r²SCAN gives Ba3FNb4O14Ru in P4bm, #100 a bulk modulus of 141 GPa. GGA-PBEsol predicts that ordered Ba0.25Ca0.75O in Pm-3m, #221 (lattice parameters set to SrCa3O4 values) has a Hill shear modulus of 70.00 GPa, a Young's modulus (Voigt–Reuss–Hill average) of 181.4 GPa, a stiffness matrix element C12 of 76.84 GPa, a stiffness matrix element C44 of 52.29 GPa and a transverse sound velocity vt of the polycrystalline aggregate of 3.894 km s⁻¹. DFT-LDA predicts that plutonium ditelluride in P4/nmm, #129 has a formation enthalpy of -0.96 eV atom⁻¹. SevenNet-0 (machine-learned potential) predicts that BaDyO6I in P312 has a Hill shear modulus of 30.33 GPa, a Young's modulus (Voigt–Reuss–Hill average) of 79.54 GPa, a stiffness matrix element C11 of 152.0 GPa, a stiffness matrix element C12 of 85.03 GPa, a stiffness matrix element C13 of 40.88 GPa and a stiffness matrix element C33 of 69.95 GPa. r²SCAN gives GeNb2 in I4/mmm, #139 a color coordinate L* of 79, an a* value of 0.00, a colour coordinate b* of 7 and a C* of 7. r²SCAN gives Ga2LaSr in P21/m, #11 a G of 24.5 GPa, an elastic modulus (E) of 61.0 GPa, a Poisson's coefficient ν of 0.24, a density ρ of 5.13 g cm⁻³, a bulk modulus B of 39.2 GPa and a universal elastic anisotropy (AU) of 0.45. r2SCAN+U predicts that AgF6U in P42/mcm, #132 has an energy above hull (E_hull) of 0.0 meV/atom and a density ρ of 5.98 g cm⁻³. r²SCAN gives Hf2ZrZn in P4mm an ε2 at 0.5 eV excluding the intraband (Drude) term of 48, an ε2 at 0.75 eV excluding the intraband (Drude) term of 34, an ε2 at 1 eV excluding the intraband (Drude) term of 35, an ε2 at 1.25 eV excluding the intraband (Drude) term of 30, an ε2 at 1.5 eV excluding the intraband (Drude) term of 26 and an ε2 at 2 eV excluding the intraband (Drude) term of 26.